Simulation summary

formula; symmetry; functional; result
TaSc2C2; P-3m1; r2SCAN; volume of the conventional unit cell (Z = 1) 72.15 Å³
thallous hexafluorophosphate; R-3; r2SCAN; volume of the conventional unit cell (hexagonal axes, Z = 3) 345.3 Å³
C16H10ZnN4O2; P-1; HSE06+D3; "unit-cell volume (33 atoms) 330.6 Å³; volume per atom 10.02 Å³"
Ta2Nb; I4/mmm; MS-PBEl; "unit cell volume 106.7 Å³; number of atoms in the cell 6"
ordered Hf0.5Ti0.5O2; P-4m2; r2SCAN; "volume of the unit cell 62.81 Å³; number of atoms in the cell 6"
Ir5Nb4Hf; P4/mmm; r2SCAN; "cell volume V 161.1 Å³; number of atoms in the cell 10; volume per atom 16.11 Å³"
Mn3GeC; Pm-3m; r2SCAN; "volume of the unit cell 63.90 Å³; number of formula units Z 1; volume per atom 12.78 Å³"
AlAuS2; R3m; LDA; "cell volume (hexagonal axes) 210.0 Å³; number of formula units Z 3"